Computed values

formula; symmetry; theory; result
MgAg2Cu; I4/mmm; PET-MAD-S 1.6 (machine-learned potential); cell volume (Z = 2) 127.6 Å³
ScNbB3; Cmcm; r2SCAN meta-GGA; "unit cell volume 210.4 Å³; number of atoms in the cell 20"
Y3AgZn2; P-3m1; HSE06 hybrid DFT; cell volume (Z = 1) 141.5 Å³
Ti3Ag3Co2; R-3m; SevenNet-l3i5 (machine-learned potential); "cell volume V (hexagonal axes, 24 atoms) 376.4 Å³; volume per atom 15.68 Å³"
In4TiAlAs5P; Cm; DFT (PBE); "unit cell volume 654.3 Å³; number of formula units Z 2; volume per atom 27.26 Å³"
Pd2Cu3Ag2; Cm; SOGGA; "unit cell volume (Z = 2) 191.2 Å³; volume per atom 13.66 Å³"
Ga4Al4N4As3P; R3m; DFT (PBE); unit-cell volume (hexagonal axes, 48 atoms) 807.2 Å³
VCo2Ni8; C2/m; r2SCAN meta-GGA; "unit cell volume (Z = 2) 235.4 Å³; volume per atom 10.70 Å³"
V2AlN; P63/mmc; DFT (PBEsol); volume of the conventional unit cell (Z = 2) 91.28 Å³
Ba3Fe2O8; R-3m; DFT (PBEsol); volume of the unit cell (hexagonal axes, 39 atoms) 587.3 Å³
pyrite-type PdSe2; -; r2SCAN meta-GGA; volume of the unit cell (Z = 4) 243.4 Å³
K2HgSnTe4; I-42m; MACE-MPA-0 (machine-learned potential); unit cell volume (Z = 2) 595.5 Å³
NiHf2S4; C2/m; r2SCAN meta-GGA; volume of the conventional unit cell (Z = 4) 529.8 Å³
Rh7Sn; Fm-3m; GFN1-xTB (tight binding); "cell volume V 446.8 Å³; number of atoms in the cell 32; volume per atom 13.96 Å³"
NaCu3O2; Ibam; r2SCAN+U; "unit-cell volume 306.2 Å³; number of formula units Z 4"
MoP5O15; P21/m; r2SCAN+U+rVV10; cell volume (42 atoms) 598.5 Å³
CsBaSb; P63/mmc; r2SCAN meta-GGA; unit cell volume (Z = 2) 255.1 Å³
CdGaSbSe; R3m; PET-OMAD-S (machine-learned potential); volume of the conventional unit cell (hexagonal axes, Z = 3) 339.7 Å³
V3Fe5Zn2; P4/mmm; r2SCAN meta-GGA; unit cell volume (80 atoms) 1019 Å³
Fe2BiAsO6; R3; DFT (PBEsol); unit cell volume (hexagonal axes, Z = 3) 350.7 Å³
Mg3Ag2In3; R32; r2SCAN meta-GGA; "unit cell volume (hexagonal axes) 509.3 Å³; number of formula units Z 3"
tetragonal Ta5Si3; -; r2SCAN+rVV10; "unit-cell volume 501.8 Å³; number of formula units Z 4"
PtTe; R-3m; vdW-DF2; "volume of the unit cell (hexagonal axes) 324.2 Å³; number of formula units Z 6"
Hf6CrOsRu4; Immm; DFT (PBEsol); "volume of the unit cell 395.1 Å³; number of atoms in the cell 24"